Simulation summary

stannite-type copper cobalt tin sulfide, on the r2SCAN structure
functional: GLLB-SC
calculated energy band gap: 1.4 eV

cubic Si3As4 (P-43m, No. 215)
functional: DD-RSH-CAM with spin-orbit coupling
calculated energy band gap: 0.7 eV

monoclinic SeBr3 (Cm, No. 8)
functional: DD-r2SCANH
calculated energy band gap: 2.9 eV

triclinic BaAg2GeSSe3 (P1, No. 1), -1% uniaxial strain along [100]
functional: CAM-B3LYP
calculated energy band gap: 3.7 eV